Calculated properties

- SrRu2AsP (I4mm): DFT-r2SCAN strontium electric field gradient (V_zz) -4.81 ×10²¹ V/m², asymmetry parameter η of the Sr EFG tensor 0.00, absolute value of the nuclear quadrupole coupling constant of strontium 35.5 MHz, position of the highest-frequency peak in the strontium NQR spectrum 5.91 MHz, ruthenium electric field gradient (V_zz) 4.95 ×10²¹ V/m², asymmetry parameter η of the Ru EFG tensor 0.38
- tetragonal Ca1 Cu1 Ge2 Mn1 (I-4m2): DFT-r2SCAN germanium electric field gradient (V_zz) -8.17 ×10²¹ V/m², asymmetry parameter η of the Ge EFG tensor 0.83, absolute value of the nuclear quadrupole coupling constant of germanium 38.7 MHz, position of the highest-frequency peak in the germanium NQR spectrum 6.07 MHz
- orthorhombic Ba1 Cu1 Se2 Te1 Y1 (Cmcm): r2SCAN+rVV10 copper electric field gradient (V_zz) 1.35 ×10²¹ V/m², asymmetry parameter η of the Cu EFG tensor 0.60, absolute value of the nuclear quadrupole coupling constant of copper 7.16 MHz, position of the highest-frequency peak in the copper NQR spectrum 3.79 MHz, tellurium electric field gradient (V_zz) -10.0 ×10²¹ V/m², asymmetry parameter η of the Te EFG tensor 0.29
- monoclinic Bi1 K1 O2 (C2/c): DFT-r2SCAN potassium electric field gradient (V_zz) -2.38 ×10²¹ V/m², asymmetry parameter η of the K EFG tensor 0.47, absolute value of the nuclear quadrupole coupling constant of potassium 3.47 MHz, position of the highest-frequency peak in the potassium NQR spectrum 1.79 MHz, bismuth electric field gradient (V_zz) -63.6 ×10²¹ V/m², asymmetry parameter η of the Bi EFG tensor 0.86
- K4Ge(P2S6)2 (C2/c): r2SCAN+rVV10 germanium electric field gradient (V_zz) -3.66 ×10²¹ V/m², asymmetry parameter η of the Ge EFG tensor 0.32, absolute value of the nuclear quadrupole coupling constant of germanium 17.3 MHz, position of the highest-frequency peak in the germanium NQR spectrum 2.87 MHz
- orthorhombic Ni1 Si3 Sr2 (Pmm2): DFT-r2SCAN nickel electric field gradient (V_zz) -2.77 ×10²¹ V/m², asymmetry parameter η of the Ni EFG tensor 0.32, absolute value of the nuclear quadrupole coupling constant of nickel 10.8 MHz, position of the highest-frequency peak in the nickel NQR spectrum 5.51 MHz
- Cs2RbAu3Bi2 (R-3m): r2SCAN+rVV10 cesium electric field gradient (V_zz) 6.02 ×10²¹ V/m², asymmetry parameter η of the Cs EFG tensor 0.00, absolute value of the nuclear quadrupole coupling constant of cesium 0.499 MHz, position of the highest-frequency peak in the cesium NQR spectrum 0.107 MHz, rubidium electric field gradient (V_zz) -2.02 ×10²¹ V/m², asymmetry parameter η of the Rb EFG tensor 0.00
- orthorhombic Ba3 Ge1 In2 Si1 (Imm2): DFT-r2SCAN germanium electric field gradient (V_zz) -5.22 ×10²¹ V/m², asymmetry parameter η of the Ge EFG tensor 0.61, absolute value of the nuclear quadrupole coupling constant of germanium 24.7 MHz, position of the highest-frequency peak in the germanium NQR spectrum 3.99 MHz, silicon electric field gradient (V_zz) -1.90 ×10²¹ V/m², asymmetry parameter η of the Si EFG tensor 0.85
- RbCuRuF6 (C2/c): DFT-r2SCAN rubidium electric field gradient (V_zz) -3.73 ×10²¹ V/m², asymmetry parameter η of the Rb EFG tensor 0.26, absolute value of the nuclear quadrupole coupling constant of rubidium 12.0 MHz, position of the highest-frequency peak in the rubidium NQR spectrum 6.09 MHz, copper electric field gradient (V_zz) -19.2 ×10²¹ V/m², asymmetry parameter η of the Cu EFG tensor 0.33
- orthorhombic Mn1 Se3 Sn1 V1 (Cmcm): DFT-r2SCAN manganese electric field gradient (V_zz) 2.00 ×10²¹ V/m², asymmetry parameter η of the Mn EFG tensor 0.75, absolute value of the nuclear quadrupole coupling constant of manganese 16.0 MHz, position of the highest-frequency peak in the manganese NQR spectrum 4.40 MHz, tin electric field gradient (V_zz) 10.5 ×10²¹ V/m², asymmetry parameter η of the Sn EFG tensor 0.47
- triclinic C15H15NO8 (P-1): r2SCAN+rVV10 nitrogen electric field gradient (V_zz) -2.55 ×10²¹ V/m², asymmetry parameter η of the N EFG tensor 0.01, absolute value of the nuclear quadrupole coupling constant of nitrogen 1.26 MHz, position of the highest-frequency peak in the nitrogen NQR spectrum 0.950 MHz
- LaRh2Si2 (I4/mmm): DFT-r2SCAN lanthanum electric field gradient (V_zz) -6.47 ×10²¹ V/m², asymmetry parameter η of the La EFG tensor 0.00, absolute value of the nuclear quadrupole coupling constant of lanthanum 32.3 MHz, position of the highest-frequency peak in the lanthanum NQR spectrum 6.91 MHz, rhodium electric field gradient (V_zz) -3.41 ×10²¹ V/m², asymmetry parameter η of the Rh EFG tensor 0.00
- triclinic Al2 Ga5 Mg2 (P-1): DFT-r2SCAN magnesium electric field gradient (V_zz) -0.26 ×10²¹ V/m², asymmetry parameter η of the Mg EFG tensor 0.21, absolute value of the nuclear quadrupole coupling constant of magnesium 1.28 MHz, position of the highest-frequency peak in the magnesium NQR spectrum 0.379 MHz, aluminum electric field gradient (V_zz) -0.78 ×10²¹ V/m², asymmetry parameter η of the Al EFG tensor 0.94
- cuprite (Cu2O): DFT-r2SCAN copper electric field gradient (V_zz) -8.05 ×10²¹ V/m², asymmetry parameter η of the Cu EFG tensor 0.00, absolute value of the nuclear quadrupole coupling constant of copper 42.8 MHz, position of the highest-frequency peak in the copper NQR spectrum 21.4 MHz, oxygen electric field gradient (V_zz) 0.00 ×10²¹ V/m²
- AgNiInF6 (P-31c): r2SCAN+U silver electric field gradient (V_zz) -0.03 ×10²¹ V/m², asymmetry parameter η of the Ag EFG tensor 0.00, nickel electric field gradient (V_zz) 0.32 ×10²¹ V/m², asymmetry parameter η of the Ni EFG tensor 0.00, absolute value of the nuclear quadrupole coupling constant of nickel 1.27 MHz, position of the highest-frequency peak in the nickel NQR spectrum 0.635 MHz
- trigonal Al1 Ga1 Pt4 Y2 (P-3m1): DFT-r2SCAN aluminum electric field gradient (V_zz) 2.95 ×10²¹ V/m², asymmetry parameter η of the Al EFG tensor 0.00, absolute value of the nuclear quadrupole coupling constant of aluminum 10.5 MHz, position of the highest-frequency peak in the aluminum NQR spectrum 3.14 MHz
- Sc5HfGa6 (Immm): DFT-r2SCAN hafnium electric field gradient (V_zz) -0.82 ×10²¹ V/m², asymmetry parameter η of the Hf EFG tensor 0.56, absolute value of the nuclear quadrupole coupling constant of hafnium 66.6 MHz, position of the highest-frequency peak in the hafnium NQR spectrum 13.8 MHz
- tetragonal Ac1 Cr1 O4 (I4_1/amd): r2SCAN+U chromium electric field gradient (V_zz) 5.66 ×10²¹ V/m², asymmetry parameter η of the Cr EFG tensor 0.00, absolute value of the nuclear quadrupole coupling constant of chromium 20.5 MHz, position of the highest-frequency peak in the chromium NQR spectrum 10.3 MHz, actinium electric field gradient (V_zz) -4.45 ×10²¹ V/m², asymmetry parameter η of the Ac EFG tensor 0.00
- Cs2GeTe4 (Pnma): r2SCAN+rVV10 cesium electric field gradient (V_zz) -4.07 ×10²¹ V/m², asymmetry parameter η of the Cs EFG tensor 0.79, absolute value of the nuclear quadrupole coupling constant of cesium 0.337 MHz, position of the highest-frequency peak in the cesium NQR spectrum 0.067 MHz, germanium electric field gradient (V_zz) -7.01 ×10²¹ V/m², asymmetry parameter η of the Ge EFG tensor 0.54
- Sb2Se (C2/m): r2SCAN+rVV10 selenium electric field gradient (V_zz) 18.9 ×10²¹ V/m², asymmetry parameter η of the Se EFG tensor 0.28
- tetragonal Ga1 Pd4 Ti1 Zn2 (P4/mmm): DFT-r2SCAN titanium electric field gradient (V_zz) 1.64 ×10²¹ V/m², asymmetry parameter η of the Ti EFG tensor 0.00, absolute value of the nuclear quadrupole coupling constant of titanium 9.78 MHz, position of the highest-frequency peak in the titanium NQR spectrum 2.10 MHz, palladium electric field gradient (V_zz) 5.37 ×10²¹ V/m², asymmetry parameter η of the Pd EFG tensor 0.11
- rhombohedral Ca1 Zn9 Zr2 (R-3m): DFT-r2SCAN zirconium electric field gradient (V_zz) 3.54 ×10²¹ V/m², asymmetry parameter η of the Zr EFG tensor 0.00, absolute value of the nuclear quadrupole coupling constant of zirconium 15.1 MHz, position of the highest-frequency peak in the zirconium NQR spectrum 4.53 MHz
- monoclinic In2 S2 Se2 Zn1 (C2): r2SCAN+rVV10 sulfur electric field gradient (V_zz) -8.92 ×10²¹ V/m², asymmetry parameter η of the S EFG tensor 0.32, absolute value of the nuclear quadrupole coupling constant of sulfur 15.0 MHz, position of the highest-frequency peak in the sulfur NQR spectrum 7.61 MHz
- tetragonal B1 C1 Th1 (P4_122): DFT-r2SCAN thorium electric field gradient (V_zz) 7.80 ×10²¹ V/m², asymmetry parameter η of the Th EFG tensor 0.46, absolute value of the nuclear quadrupole coupling constant of thorium 586 MHz, position of the highest-frequency peak in the thorium NQR spectrum 169 MHz, boron electric field gradient (V_zz) -2.17 ×10²¹ V/m², asymmetry parameter η of the B EFG tensor 0.19
- hexagonal Ga3 Pt1 Si2 Y3 (P-62m): DFT-r2SCAN yttrium electric field gradient (V_zz) -2.08 ×10²¹ V/m², gallium electric field gradient (V_zz) -5.99 ×10²¹ V/m², asymmetry parameter η of the Ga EFG tensor 0.10, absolute value of the nuclear quadrupole coupling constant of gallium 24.8 MHz, position of the highest-frequency peak in the gallium NQR spectrum 12.4 MHz
- hexagonal In3 Ir1 La3 Sn2 (P-62m): DFT-r2SCAN lanthanum electric field gradient (V_zz) -3.24 ×10²¹ V/m², absolute value of the nuclear quadrupole coupling constant of lanthanum 16.1 MHz, position of the highest-frequency peak in the lanthanum NQR spectrum 3.19 MHz, indium electric field gradient (V_zz) -14.7 ×10²¹ V/m², asymmetry parameter η of the In EFG tensor 0.06
- tetragonal Pt2 S4 Sb1 (I4_1/a): DFT-r2SCAN antimony electric field gradient (V_zz) 13.0 ×10²¹ V/m², asymmetry parameter η of the Sb EFG tensor 0.00, absolute value of the nuclear quadrupole coupling constant of antimony 171 MHz, position of the highest-frequency peak in the antimony NQR spectrum 51.3 MHz, sulfur electric field gradient (V_zz) -3.14 ×10²¹ V/m², asymmetry parameter η of the S EFG tensor 0.95
- tetragonal Ir3 Sc4 Zn1 (I4/mmm): DFT-r2SCAN scandium electric field gradient (V_zz) 1.40 ×10²¹ V/m², asymmetry parameter η of the Sc EFG tensor 0.41, absolute value of the nuclear quadrupole coupling constant of scandium 7.44 MHz, position of the highest-frequency peak in the scandium NQR spectrum 1.57 MHz, zinc electric field gradient (V_zz) 1.89 ×10²¹ V/m², asymmetry parameter η of the Zn EFG tensor 0.00
- Pb2CrCl6 (P21/c): r2SCAN+U+rVV10 lead electric field gradient (V_zz) -7.46 ×10²¹ V/m², asymmetry parameter η of the Pb EFG tensor 0.85, chromium electric field gradient (V_zz) -4.83 ×10²¹ V/m², asymmetry parameter η of the Cr EFG tensor 0.23, absolute value of the nuclear quadrupole coupling constant of chromium 17.5 MHz, position of the highest-frequency peak in the chromium NQR spectrum 8.85 MHz
- monoclinic B1 Ca2 In1 Pd6 (C2/m): DFT-r2SCAN calcium electric field gradient (V_zz) 2.01 ×10²¹ V/m², asymmetry parameter η of the Ca EFG tensor 0.04, absolute value of the nuclear quadrupole coupling constant of calcium 1.98 MHz, position of the highest-frequency peak in the calcium NQR spectrum 0.425 MHz, indium electric field gradient (V_zz) -24.8 ×10²¹ V/m², asymmetry parameter η of the In EFG tensor 0.02
- orthorhombic Ag1 F4 Li1 Zn1 (Imma): DFT-r2SCAN lithium electric field gradient (V_zz) 0.185 ×10²¹ V/m², asymmetry parameter η of the Li EFG tensor 0.37, absolute value of the nuclear quadrupole coupling constant of lithium 0.179 MHz, position of the highest-frequency peak in the lithium NQR spectrum 0.092 MHz, silver electric field gradient (V_zz) 6.77 ×10²¹ V/m², asymmetry parameter η of the Ag EFG tensor 0.22
- monoclinic Co1 Li1 O8 Se2 (C2/m): r2SCAN+U lithium electric field gradient (V_zz) -0.163 ×10²¹ V/m², asymmetry parameter η of the Li EFG tensor 0.01, absolute value of the nuclear quadrupole coupling constant of lithium 0.158 MHz, position of the highest-frequency peak in the lithium NQR spectrum 0.079 MHz, cobalt electric field gradient (V_zz) -19.1 ×10²¹ V/m², asymmetry parameter η of the Co EFG tensor 0.35